Calculated properties

Task: estimate the r²SCAN+SOC result for ZrNbVN3 (Cm) (on the lattice of TaNbVN3).
Answer: density of states within about 0.2 eV of the Fermi energy 0.487 states/eV per atom

Q: What does diffusion Monte Carlo on cohesion (with LDA's fixed nodes) give for SiNI (Pca21)?
A: The atomisation energy per atom calculated with diffusion QMC is 4.50 eV/atom.

Task: estimate the r²SCAN+rVV10 result for AgCu$_2$Se$_4$Te (I-42m).
Answer: DOS at E$_F$ with SOC 0.61 per eV per atom

Task: estimate the r²SCAN shifted to the HSE06 gap result for BaZn3(BO3)2F2 (P-3).
Answer: zero-frequency electronic refractive index 1.71, optical permittivity ε$_{opt}$ 2.91, 589 nm refractive index 1.72, zero-frequency electronic birefringence Δn(0) 0.053, optical anisotropy Δn (589 nm) 0.056 and reciprocal dispersive power 66

Task: estimate the r²SCAN with HSE06 band edges result for a substitutional zirconium impurity at the scandium site in Nb$_3$O$_{24}$Sc$_{11}$ (P1) (1a (0.18, 0.36, 0.88)).
Answer: ZPL position for hole capture by a center of charge 0 3.94 eV, Franck–Condon shift for hole capture at charge 0 0.84 eV, ⟨ħω⟩ (h⁺ capture, initial q = 0) 80 meV, Huang–Rhys factor (lower bound) for hole capture in the 0 charge state 10.5, ΔE$_b$ (classical, nonradiative hole capture, q = 0) 2.88 eV and E$_{em}$ (radiative h⁺ capture, initial charge 0) 3.10 eV

Task: estimate the DFT-HSE06 result for LaSiAl3 (I4mm).
Answer: cell volume per atom 20 Å^3/atom

Task: estimate the r²SCAN+rVV10 result for AsBaZr (P4/nmm).
Answer: formation energy per atom -1.0 eV/atom

Q: What does DFT-r2SCAN give for Mg$_2$NbPd$_9$ (P4/mmm)?
A: The shortest Nb–Pd distance is 2.74 Å, the closest Pd–Pd contact distance is 2.74 Å and the shortest Mg–Pd distance is 2.76 Å.

Q: What does r²SCAN+rVV10 give for tetragonal Zr$_3$GeO$_8$ (001) covered by monoclinic Nb$_2$O$_5$ (111)?
A: The work of separation W$_{sep}$ is 1.30 J m⁻², the d$_{min}$ (film–substrate) is 2.18 Å and the potential step due to the interface dipole is -0.00810 eV.

Q: What does r²SCAN+U give for InO$_4$W (Cmmm)?
A: The m$_h$* along c is 0.54 m0, the b-axis hole mass m$_h$,b is 2.5 m0 and the hole effective mass along the a axis is 4.0 m0.

Q: What does DFT-r2SCAN give for Ba$_2$In$_3$Mg$_4$Zn (P-4m2)?
A: The average QTAIM atomic volume of Ba is 30.9 Å³, the average QTAIM atomic volume of Mg is 10.8 Å³, the average QTAIM atomic volume of Zn is 34.6 Å³ and the average QTAIM atomic volume of In is 50.8 Å³.

Task: estimate the DFT-HSE06 result for a substitutional palladium impurity at the indium site in amorphous In$_{40}$O$_{60}$ (remark: this method missed its lab check; a learned potential made the glass; often inside a band).
Answer: standard deviation of the vertical 0 → -1 trap level above the valence band edge, taken over sites 0.22 eV